At the r2SCAN meta-GGA level, NbSc14Zr (#38) shows an energy above hull of 79 meV/atom, a cohesive energy of 4.20 eV/atom, a states at Fermi level of 0.87 per eV per atom, an unenhanced Sommerfeld coefficient of 32.6 mJ/(mol K²) and a density of 3.49 g/cm³.
According to r2SCAN+rVV10, InMo3Te3 (#176) has an energy above hull of 0.0 meV/atom, a cohesive energy of 4.30 eV/atom, a states at Fermi level of 0.06 per eV per atom, an unenhanced Sommerfeld coefficient of 1.05 mJ/(mol K²), a density of 7.35 g/cm³ and a formation energy with spin-orbit coupling of -0.270 eV/atom.